Crystal; Symmetry; Case; Theory; Remark; Result; measured
LaZnO; R-3m; -; r2SCAN, for the best-conducting or the mean polarisation; above a zero of ε1 at 3.40 eV that is too damped to count; energy of the lowest plasmon for the best-conducting or the mean polarisation 12.72 eV; -
K3LiPu2S6; C2/m; -; r2SCAN+rVV10 shifted to the HSE06 gap; -; "calculated onset above band gap 0.19 eV; onset of direct absorption at 10 per μm 2.13 eV; direct absorption at 589 nm 8.0 per μm; efficiency of an ideal solar cell 0.5 μm thick by direct absorption 23.2 %"; -
Mg2BeCd3S6; P3m1; -; GLLB-SC; -; hole mass (harmonic mean over directions) 0.632 m_e; -
CsNaHfF6; P-31c; -; r2SCAN; -; "electron mass (in the ab plane) 0.59 m_e; electron mass (along c) 0.61 m_e"; -
Mg2RhZn; Cmcm; -; r2SCAN; -; "unscreened plasma energy of free electrons 4.76 eV; least unscreened plasma energy over polarisations 3.52 eV; lowest plasmon 13.51 eV; plasmonic quality −ε1/ε2 at 633 nm 0.11; sunlight absorbed by an opaque piece 39 %; daylight through a 10 nm film 28 %"; -
PbAt2; -; nanosheet, double layer, interlayer rotation 180°, At over a subsurface At site; SCAN+rVV10; -; ionization energy 5.96 eV; -
Cmcm ScGe(010)/Pnma CaSnO3(001) contact; -; -; r2SCAN+rVV10 with HSE06 band edges; this method failed a lab check: a barrier's change between two metals on one substrate; "electron barrier 0.08 eV; hole barrier 4.13 eV"; -
Ca3SiO4Cl2; P2_1/c; -; r2SCAN; -; "electron density of states mass 0.61 m_e; effective density of conduction states at 300 K 1.2e+19 per cm³; distance to the next conduction band 0.12 eV; hole mass 3.0 m_e; hole density of states mass 5.0 m_e; effective density of valence states at 300 K 2.8e+20 per cm³"; -
Li2MnSnSe4; I-4; -; HSE06; -; calculated band gap 2.54 eV; Li2MnSnSe4 (orthorhombic): band gap 2.03 eV
Rb3Pb2CeS6; C2/m; -; r2SCAN+rVV10; -; "mean Bader basin volume (Rb) 27.9 Å³; mean Bader basin volume (Pb) 23.8 Å³; mean Bader basin volume (Ce) 18.8 Å³; mean Bader basin volume (S) 32.5 Å³"; -
CoGaGe; P4/nmm; -; r2SCAN; -; "mean Bader charge (Co) -0.24 e; mean Bader charge (Ga) 0.40 e; mean Bader charge (Ge) -0.15 e"; -
ordered CdTe0.25Se0.75; Pmm2; -; r2SCAN and r2SCAN+rVV10; -; "largest Pockels coefficient 4.95 pm/V; largest n3r 88.5 pm/V; largest n3r over the permittivity along the field 8.69 pm/V"; -
Ti; P6/mmm; -2.4% uniaxial strain along [1-100]; r2SCAN; doubtful: the average over energy may be far from the value at the Fermi level itself, and can even change the other way; density of states within about 0.2 eV of the Fermi level 0.834 states/eV per atom; -
RbSbB2O6; Cc; -; r2SCAN; -; formation energy -2.21 eV/atom; -
Fe4CoAl; P4/mmm; -; r2SCAN; -; net magnetic moment 2.01 μB/atom; -
MoAg2Co; Cmcm; -; vdW-DF3-opt2; -; density of states within about 0.2 eV of the Fermi level 1.113 states/eV per atom; -